{"formula": "CrNi6Pb", "sg": "P4/mmm", "xc": "MS0", "remark": "another spin order may be lower", "magnetic moment per formula unit [μB]": 5.33}
{"formula": "RbYS2", "sg": "R-3m", "xc": "r2SCAN", "net moment [μB/formula unit]": 0.00}